Calculated properties

When Ga₄LiNa₃C₄ [P6̄m2] is calculated with PET-OMAD-S (machine-learned potential), the unit cell volume is 175.5 Å³, the number of formula units Z is 1 and the volume per atom is 14.62 Å³.
When BPSe₃ [P3̄] is calculated with r²SCAN+rVV10, the unit cell volume is 228.4 Å³, the number of atoms in the cell is 10 and the volume per atom is 22.84 Å³.
When PtTlCsCl₃Br₃ [R3m] is calculated with r2SCAN, the unit cell volume (hexagonal axes, 27 atoms) is 835.5 Å³.
When Ni₃K₂F₉ [P3̄m1] is calculated with r2SCAN, the unit cell volume (Z = 1) is 180.9 Å³ and the volume per atom is 12.92 Å³.